| compound | space group | system | experiment | theory | remark | result |
|---|---|---|---|---|---|---|
| Sc2Hf2Ir3 | R-3m | Ag substituting for Ir (11-fold site), 1 in 21 | - | GGA-PBEsol | - | N(E) within ~0.4 eV of EF 0.436 states/eV per atom |
| Pd14CuBi | Amm2 | - | - | HSE06 | - | N(E) within ~0.4 eV of EF 0.947 states/eV per atom |
| Ni7Nb6 μ phase | - | - | - | HSE06 | - | N(E) within ~0.4 eV of EF 0.817 states/eV per atom |
| Ga2NiCo2IrFe2 | No. 115 | neutral Ir-site vacancy, 32-atom cell | - | GGA-PBEsol | - | N(E) within ~0.4 eV of EF 0.718 states/eV per atom; DOS spin polarization near EF -36.36 %; total spin magnetic moment of the cell 32.64 Bohr magnetons; largest on-site spin moment 2.773 Bohr magnetons |
| LaOs2Si2 | I4/mmm | on the lattice of TbOs2Si2 | - | HSE06 | - | N(E) within ~0.4 eV of EF 0.362 states/eV per atom |
| Ba2CoAuN2 | Pmmm | - | - | GGA-PBEsol | - | N(E) within ~0.4 eV of EF 0.458 states/eV per atom; largest on-site spin moment 0.822 Bohr magnetons |
| B2 AlRu | - | - | - | OFR2 | - | N(E) within ~0.4 eV of EF 0.758 states/eV per atom |
| Ti3V3MoFe | R3 | 1 + 1 superlattice | - | v2-sregTM | - | N(E) within ~0.4 eV of EF 1.176 states/eV per atom |
| Ir2Bi2O7 pyrochlore | - | -0.75% biaxial strain in the (111) plane | - | GGA-PBEsol | - | N(E) within ~0.4 eV of EF 0.336 states/eV per atom; elastic strain energy 1.620 meV atom⁻¹; average in-plane stress (σxx + σyy)/2 (tensile > 0) -2.615 GPa |
| MoTa5N6 | No. 44 | - | - | LAK | - | N(E) within ~0.4 eV of EF 0.254 states/eV per atom |
| GaAgSe2 | No. 12 | - | - | SG4 | - | N(E) within ~0.4 eV of EF 0.346 states/eV per atom |
| NbZrHf2S8 | No. 156 | -1.6% uniaxial strain along [1-100] | - | HSE06+D3(BJ) | doubtful: the run may have ended in a false, metastable or unconverged electronic or spin state | N(E) within ~0.4 eV of EF 0.150 states/eV per atom |
| La6NiSn2 | P31m | - | - | r²SCAN | doubtful: the cell's symmetry or starting geometry may have kept it from a lower structure | N(E) within ~0.4 eV of EF 1.085 states/eV per atom |
| Cr6ZrGe6 | No. 191 | -2.25% uniaxial strain along [0001] | - | WC | - | N(E) within ~0.4 eV of EF 0.872 states/eV per atom |
| InPdCa2 | No. 123 | Cd substitutional on In, 1 in 8 | - | r²SCAN | - | N(E) within ~0.4 eV of EF 0.483 states/eV per atom |
| Sn6Nb6Ca | No. 191 | Bi substitutional on Sn (site 2 of 3), 1 in 18 | - | HSEsol | - | N(E) within ~0.4 eV of EF 0.326 states/eV per atom |
| NiY | No. 11 | - | - | N12 | - | N(E) within ~0.4 eV of EF 0.756 states/eV per atom |
| Ta9Sn2Pb | C2/m | - | - | GGA-PBEsol | - | N(E) within ~0.4 eV of EF 0.690 states/eV per atom |
| HfTiPd2Ni2Al2 | Pmn21 | +2% biaxial strain in the (001) plane | - | r²SCAN | - | N(E) within ~0.4 eV of EF 0.657 states/eV per atom; elastic strain energy 5.738 meV atom⁻¹; average in-plane stress (σxx + σyy)/2 (tensile > 0) 3.618 GPa |
| Pd8SbP2 | No. 12 | +1.5% biaxial strain in the (100) plane, other dimensions held | - | LDA | - | N(E) within ~0.4 eV of EF 0.422 states/eV per atom |
| RuIr5Ta2Ge4 | No. 139 | +1.6% biaxial strain in the (001) plane | - | mBEEF | - | N(E) within ~0.4 eV of EF 0.534 states/eV per atom |
| PtPd6Ag | Fm-3m | Cd substituting for Pd, 1 in 24 | - | LDA | - | N(E) within ~0.4 eV of EF 1.304 states/eV per atom |
| CoPt2 | Immm | spins up-down-up-down | - | AM05 | - | N(E) within ~0.4 eV of EF 1.286 states/eV per atom; largest on-site spin moment 1.946 Bohr magnetons |
| Rh2USi2 | No. 139 | +3.6% biaxial strain in the (110) plane | unstrained Rh2USi2 (ThCr2Si2 type, I4/mmm): ordered moment 1.95 μB (for U) | HSE06 | - | N(E) within ~0.4 eV of EF 0.300 states/eV per atom; largest on-site spin moment 2.238 Bohr magnetons |
| Nb2V2TaSi10 | No. 139 | - | - | optPBE-vdW | - | N(E) within ~0.4 eV of EF 0.387 states/eV per atom |
| Ge3Bi2S6 | No. 160 | - | - | HSE06 | - | N(E) within ~0.4 eV of EF 0.146 states/eV per atom |
| TaNbCr2Mo8 | C2/m | - | - | N12 | - | N(E) within ~0.4 eV of EF 0.644 states/eV per atom |
| Fe3NiCo2 | No. 12 | - | - | GGA-PBEsol | - | N(E) within ~0.4 eV of EF 0.972 states/eV per atom; DOS spin polarization near EF -49.08 %; shear modulus (VRH average) 65.75 GPa; Hill-averaged Young's modulus 178.4 GPa; ω_max(Γ) of the simulation cell 284.6 cm^-1; largest on-site spin moment 2.692 Bohr magnetons |
| hexagonal close-packed Y | - | - | - | r²SCAN | - | N(E) within ~0.4 eV of EF 1.643 states/eV per atom |
| Ti2PBi | No. 194 | S substitutional on P, 1 in 8 | - | r2SCAN+SOC | - | N(E) within ~0.4 eV of EF 0.483 states/eV per atom |
| IrTaSi | No. 62 | Sc substitutional on Ta, 1 in 8 | - | HSE06 | - | N(E) within ~0.4 eV of EF 0.243 states/eV per atom |
| In4Rh3 | No. 166 | - | - | GGA-PBEsol | - | N(E) within ~0.4 eV of EF 0.475 states/eV per atom |